When Pd2Pt8As3Se5 (space group P1) is calculated with r2SCAN, the elastic shear modulus is 45 GPa and the Young's modulus (Y) is 123 GPa.
When Pd4Hg5Te (space group P-4m2) is calculated with r²SCAN+rVV10, the elastic shear modulus is 12 GPa and the Young's modulus (Y) is 35 GPa.
When Ta2FeAl3 (space group P6_3/mmc) is calculated with r2SCAN, the elastic shear modulus is 124 GPa, the Young's modulus (Y) is 299 GPa, the Poisson's ratio is 0.21, the ρ_calc is 9.29 g/cm^3, the bulk modulus is 172 GPa and the universal anisotropy index (5G_V/GR + KV/KR − 6) is 0.00.
When CuNb3Se6 (space group P6_3/mcm) is calculated with r2SCAN, the elastic shear modulus is 37.0 GPa, the Young's modulus (Y) is 94.3 GPa, the Poisson's ratio is 0.28, the ρ_calc is 6.62 g/cm^3, the bulk modulus is 66.5 GPa and the universal anisotropy index (5G_V/GR + KV/KR − 6) is 0.88.
When Ni3Cu (space group Cmmm) is calculated with r2SCAN, the elastic shear modulus is 88.5 GPa, the Young's modulus (Y) is 232 GPa, the Poisson's ratio is 0.31, the ρ_calc is 9.29 g/cm^3, the bulk modulus is 205 GPa and the universal anisotropy index (5G_V/GR + KV/KR − 6) is 1.3.
When Mg4Al6O12Se (space group I-43m) is calculated with r2SCAN, the elastic shear modulus is 43 GPa and the Young's modulus (Y) is 114 GPa.
When L21 Fe2VSn is calculated with r2SCAN, the elastic shear modulus is 76.5 GPa, the Young's modulus (Y) is 196 GPa, the Poisson's ratio is 0.28, the ρ_calc is 8.49 g/cm^3, the bulk modulus is 152 GPa and the universal anisotropy index (5G_V/GR + KV/KR − 6) is 0.52.
We ran r²SCAN+rVV10 on Sn3F8 (space group P21/c) and found that its elastic shear modulus is 18.1 GPa, its Young's modulus (Y) is 45.6 GPa, its Poisson's ratio is 0.26, its ρ_calc is 5.12 g/cm^3, its bulk modulus is 29.0 GPa and its universal anisotropy index (5G_V/GR + KV/KR − 6) is 1.0.
When LiMgAl2SbTe3 (space group Cm) is calculated with r²SCAN+rVV10, the elastic shear modulus is 17 GPa and the Young's modulus (Y) is 45 GPa.
We ran r²SCAN+U on Fe2(SeO4)3 (space group R-3) and found that its elastic shear modulus is 29.2 GPa, its Young's modulus (Y) is 72.5 GPa, its Poisson's ratio is 0.24, its ρ_calc is 3.69 g/cm^3, its bulk modulus is 46.6 GPa and its universal anisotropy index (5G_V/GR + KV/KR − 6) is 0.33.
We ran r2SCAN on Mo4N3 (space group Imm2) and found that its elastic shear modulus is 185 GPa, its Young's modulus (Y) is 473 GPa, its Poisson's ratio is 0.28, its ρ_calc is 9.31 g/cm^3, its bulk modulus is 356 GPa and its universal anisotropy index (5G_V/GR + KV/KR − 6) is 0.04.
When MgV4O8 (space group Imm2) is calculated with r²SCAN+U, the elastic shear modulus is 60 GPa and the Young's modulus (Y) is 156 GPa.
When VFe6Rh (space group P4/mmm) is calculated with r2SCAN, the elastic shear modulus is 90.8 GPa, the Young's modulus (Y) is 233 GPa, the Poisson's ratio is 0.28, the ρ_calc is 8.21 g/cm^3, the bulk modulus is 179 GPa and the universal anisotropy index (5G_V/GR + KV/KR − 6) is 0.30.
When Sr2Y4Sb3N2 (space group I4/mmm) is calculated with r²SCAN+rVV10, the elastic shear modulus is 44.0 GPa, the Young's modulus (Y) is 109 GPa, the Poisson's ratio is 0.24, the ρ_calc is 5.38 g/cm^3, the bulk modulus is 67.3 GPa and the universal anisotropy index (5G_V/GR + KV/KR − 6) is 0.55.
When La2Y3In (space group Cmmm) is calculated with r2SCAN, the elastic shear modulus is 21.5 GPa, the Young's modulus (Y) is 53.9 GPa, the Poisson's ratio is 0.25, the ρ_calc is 5.57 g/cm^3, the bulk modulus is 36.0 GPa and the universal anisotropy index (5G_V/GR + KV/KR − 6) is 1.3.
We ran r²SCAN+rVV10 on Sr3La3ScSe8 (space group R-3m) and found that its elastic shear modulus is 30.1 GPa, its Young's modulus (Y) is 76.1 GPa, its Poisson's ratio is 0.26, its ρ_calc is 5.00 g/cm^3, its bulk modulus is 53.4 GPa and its universal anisotropy index (5G_V/GR + KV/KR − 6) is 1.3.
When C8H12N12 (space group P21/c) is calculated with r²SCAN+rVV10, the elastic shear modulus is 6.0 GPa, the Young's modulus (Y) is 15.8 GPa, the Poisson's ratio is 0.32, the ρ_calc is 1.51 g/cm^3, the bulk modulus is 14.2 GPa and the universal anisotropy index (5G_V/GR + KV/KR − 6) is 2.9.
When TiMo7 (space group P4/mmm) is calculated with r2SCAN, the elastic shear modulus is 109 GPa, the Young's modulus (Y) is 285 GPa, the Poisson's ratio is 0.31, the ρ_calc is 9.57 g/cm^3, the bulk modulus is 252 GPa and the universal anisotropy index (5G_V/GR + KV/KR − 6) is 0.34.
We ran r2SCAN on Ti4Pd15Au (space group P4/mmm) and found that its elastic shear modulus is 81.6 GPa, its Young's modulus (Y) is 214 GPa, its Poisson's ratio is 0.31, its ρ_calc is 11 g/cm^3, its bulk modulus is 189 GPa and its universal anisotropy index (5G_V/GR + KV/KR − 6) is 0.47.
When Ti4AuGeC2 (space group P-6m2) is calculated with r2SCAN, the elastic shear modulus is 86.8 GPa, the Young's modulus (Y) is 222 GPa, the Poisson's ratio is 0.28, the ρ_calc is 7.42 g/cm^3, the bulk modulus is 169 GPa and the universal anisotropy index (5G_V/GR + KV/KR − 6) is 0.12.
We ran r2SCAN on BaLa2Cu6 (space group P6/mmm) and found that its elastic shear modulus is 16.3 GPa, its Young's modulus (Y) is 44.8 GPa, its Poisson's ratio is 0.38, its ρ_calc is 6.76 g/cm^3, its bulk modulus is 58.9 GPa and its universal anisotropy index (5G_V/GR + KV/KR − 6) is 0.17.
When Gd(CN2)F (space group Cmcm) is calculated with r2SCAN, the elastic shear modulus is 50 GPa and the Young's modulus (Y) is 126 GPa.
When MgBeSi2P4 (space group I-4) is calculated with r2SCAN, the elastic shear modulus is 51.6 GPa, the Young's modulus (Y) is 130 GPa, the Poisson's ratio is 0.25, the ρ_calc is 2.36 g/cm^3, the bulk modulus is 88.0 GPa and the universal anisotropy index (5G_V/GR + KV/KR − 6) is 0.43.
When YRuCu (space group Imma) is calculated with r2SCAN, the elastic shear modulus is 47.4 GPa, the Young's modulus (Y) is 128 GPa, the Poisson's ratio is 0.35, the ρ_calc is 8.27 g/cm^3, the bulk modulus is 136 GPa and the universal anisotropy index (5G_V/GR + KV/KR − 6) is 0.64.
When FeRh2O6 (space group P-31m) is calculated with r²SCAN+U, the elastic shear modulus is 76.8 GPa, the Young's modulus (Y) is 203 GPa, the Poisson's ratio is 0.32, the ρ_calc is 6.36 g/cm^3, the bulk modulus is 185 GPa and the universal anisotropy index (5G_V/GR + KV/KR − 6) is 0.67.
We ran r2SCAN on LaEuAlO4 (space group I4mm) and found that its elastic shear modulus is 90 GPa and its Young's modulus (Y) is 230 GPa.
We ran r2SCAN on CoSb2 (space group Pnnm) and found that its elastic shear modulus is 70.3 GPa, its Young's modulus (Y) is 173 GPa, its Poisson's ratio is 0.23, its ρ_calc is 8.32 g/cm^3, its bulk modulus is 105 GPa and its universal anisotropy index (5G_V/GR + KV/KR − 6) is 1.1. Experiment gives CoSb2 (P21/c) a density of 8.34 g/cm³ (300 K).
We ran r2SCAN on ZrTa2Ru3 (space group P4/mmm) and found that its elastic shear modulus is 78.2 GPa, its Young's modulus (Y) is 209 GPa, its Poisson's ratio is 0.34, its ρ_calc is 12.8 g/cm^3, its bulk modulus is 209 GPa and its universal anisotropy index (5G_V/GR + KV/KR − 6) is 0.41.
We ran r²SCAN+U on Sm2MgTiO6 (space group P2_1/c) and found that its elastic shear modulus is 95 GPa and its Young's modulus (Y) is 240 GPa.
When Ag6Si (space group P4/mmm) is calculated with r2SCAN, the elastic shear modulus is 25.4 GPa, the Young's modulus (Y) is 70.1 GPa, the Poisson's ratio is 0.38, the ρ_calc is 9.04 g/cm^3, the bulk modulus is 96.9 GPa and the universal anisotropy index (5G_V/GR + KV/KR − 6) is 0.65.
We ran r2SCAN on Ca2Ni2Ge2N (space group C2/m) and found that its elastic shear modulus is 40.6 GPa, its Young's modulus (Y) is 105 GPa, its Poisson's ratio is 0.29, its ρ_calc is 5.16 g/cm^3, its bulk modulus is 81.0 GPa and its universal anisotropy index (5G_V/GR + KV/KR − 6) is 1.1.
When Ag2CrF5 (space group Immm) is calculated with r²SCAN+U, the elastic shear modulus is 22.7 GPa, the Young's modulus (Y) is 61.4 GPa, the Poisson's ratio is 0.35, the ρ_calc is 5.55 g/cm^3, the bulk modulus is 62.6 GPa and the universal anisotropy index (5G_V/GR + KV/KR − 6) is 2.5.